DFT results

anatase HfO2 (space group I41/amd), (110) surface, 7.0 Å film
functional: DFT (PBEsol)
surface electron affinity: 2.51 eV
measured: HfO2 (phase not stated): surface electron affinity 2.7 eV

AgBS2 (space group C2/c), (11-1) surface, ending in S over B, from the bulk band edges
functional: r2SCAN+rVV10
surface electron affinity: 3.95 eV

tetragonal BaMnBiF(103) surface (space group P4/nmm, tetragonal), Ba termination above MnBiF, from the bulk band edges
functional: HSE06 hybrid DFT
surface electron affinity: 2.24 eV

AgCSO3F3 (space group R-3), (11-20) surface, ending in half a plane of Ag2C2S2 over F, from the bulk band edges
functional: r2SCAN+rVV10
surface electron affinity: 3.38 eV

Mg2Cd2S3Te (space group P3m1), (11-20) surface, 8.4 Å film
functional: r2SCAN+D3(BJ)
surface electron affinity: 3.50 eV

monoclinic Cd2Zn3SSe4(100) surface (space group C2, monoclinic), t_film = 4.6 Å
functional: DFT (PBEsol)
surface electron affinity: 4.80 eV

orthorhombic AuAlSe2(010) surface (space group Ibam, orthorhombic), Se termination above AuAl, from the bulk band edges
functional: r2SCAN+rVV10
surface electron affinity: 3.37 eV

rhombohedral La2MgRuO6(10-14) surface (space group R-3, rhombohedral), 2 O termination above La2MgRuO2, from the bulk band edges
functional: r2SCAN meta-GGA
surface electron affinity: 3.93 eV

triclinic La5Mo2O12(010) surface (space group P1, triclinic), 3 O (out of 4 O) termination above 2 La, from the bulk band edges
functional: r2SCAN+U
surface electron affinity: 2.55 eV

monoclinic LaAgW2O8(11-1) surface (space group C2/m, monoclinic), 2 O termination above WO, from the bulk band edges
functional: r2SCAN meta-GGA
surface electron affinity: 3.16 eV

tetragonal LaAgOS(101) surface (space group P4/nmm, tetragonal), S termination above AgO, from the bulk band edges
functional: HSE06 hybrid DFT
surface electron affinity: 3.44 eV

rhombohedral Ba2AuN(11-20) surface (space group R-3m, rhombohedral), t_film = 18.0 Å
functional: DFT (PBEsol)
surface electron affinity: 2.13 eV

GaPbIO6 (space group P312), (11-20) surface, 10.3 Å film
functional: HSE06 hybrid DFT
surface electron affinity: 4.40 eV

orthorhombic Rb3AsO4(011) surface (space group Pnma, orthorhombic), Rb termination above RbO, from the bulk band edges
functional: r2SCAN meta-GGA
surface electron affinity: 0.34 eV

monoclinic Pb3S2Br2(110) surface (space group C2/m, monoclinic), t_film = 8.0 Å
functional: sX-LDA
surface electron affinity: 3.56 eV

tetragonal Ba4SrSn5O15(102) surface (space group P4/mmm, tetragonal), SrO termination above SnO2, from the bulk band edges
functional: HSE06 hybrid DFT
surface electron affinity: 3.28 eV

monoclinic LiCrP2O7(100) surface (space group P21, monoclinic), O termination above O, from the bulk band edges
functional: HSE06 hybrid DFT
surface electron affinity: 4.41 eV

orthorhombic Cu2MgSiSe2S2(113) surface (space group Fmm2, orthorhombic), Se termination above Si, from the bulk band edges
functional: HSE06 hybrid DFT
surface electron affinity: 3.54 eV

orthorhombic AgInTeSe(110) surface (space group I212121, orthorhombic), AgInTe2 termination above AgInSe2, from the bulk band edges
functional: r2SCAN+rVV10
surface electron affinity: 4.93 eV

orthorhombic In2AlNP2(010) surface (space group Imm2, orthorhombic), t_film = 9.8 Å
functional: mTASK
surface electron affinity: 3.33 eV

monoclinic MoMn2P12(10-1) surface (space group C2/c, monoclinic), P termination above 3 P, from the bulk band edges
functional: HSE06 hybrid DFT
surface electron affinity: 4.87 eV

monoclinic PtSe2Br2 (space group C2/m, monoclinic), nanosheet, 3-layer-thick film
functional: optB88-vdW
surface electron affinity: 5.38 eV

orthorhombic SrAlB3O7(010) surface (space group Cmme, orthorhombic), SrO termination above B, from the bulk band edges
functional: r2SCAN meta-GGA
surface electron affinity: -1.45 eV

orthorhombic Sr2PdO3(001) surface (space group Immm, orthorhombic), O termination above Sr, from the bulk band edges
functional: HSE06 hybrid DFT
surface electron affinity: 1.83 eV

rhombohedral Bi2SnTe4(10-110) surface (space group R-3m, rhombohedral), Te termination above Bi, from the bulk band edges
functional: HSE06 hybrid DFT
surface electron affinity: 4.00 eV

trigonal SbTeBr (space group P3m1, trigonal), nanosheet, 2-layer-thick film
functional: HSE06+D3(BJ)
remark: doubtful
surface electron affinity: 5.74 eV

triclinic C4H20MnN4O18V6(01-1) surface (space group P-1, triclinic), H (out of O2H2) termination above half a layer of H, COH (out of C2OH2), half a layer of H, 2 N, CH (out of C2OH2), half a layer of H, VO2, H, O2H (out of O2H2) and O, from the bulk band edges
functional: r2SCAN+U+rVV10
surface electron affinity: 3.69 eV

Zn5Te4S (space group Imm2), (010) surface, ending in Te over Zn and Zn, from the bulk band edges
functional: HSE06 hybrid DFT
surface electron affinity: 3.54 eV

Rb3Sc2Cl9 (space group R-3c), (11-20) surface, ending in Rb2Cl2 over RbCl, from the bulk band edges
functional: HSE06 hybrid DFT
surface electron affinity: 1.93 eV

MgSnP2 (space group I-42d), (101) surface, ending in half a plane of P over Mg, P and Sn, from the bulk band edges
functional: HSE06 hybrid DFT
surface electron affinity: 3.09 eV

Ga6PAs5 (space group C2), (100) surface, 6.0 Å film
functional: HSE12
surface electron affinity: 4.54 eV

triclinic NaTbP2S6(-112) surface (space group P-1, triclinic), half a layer of S termination above half a layer of S and S, from the bulk band edges
functional: HSE06 hybrid DFT
remark: 4f levels left out
surface electron affinity: 3.23 eV